DFT results

| formula | symmetry | case | method | result |
|---|---|---|---|---|
| ZrAuCuIn | #216 | on the lattice of ZrIrCuIn | rev-vdW-DF2 | DOS near E_F (about ±0.2 eV) 0.347 states/eV per atom; average Fermi velocity 6.597 10⁵ m/s |
| In4NAs2Bi | #160 | - | MS-PBEl | DOS near E_F (about ±0.2 eV) 0.158 states/eV per atom |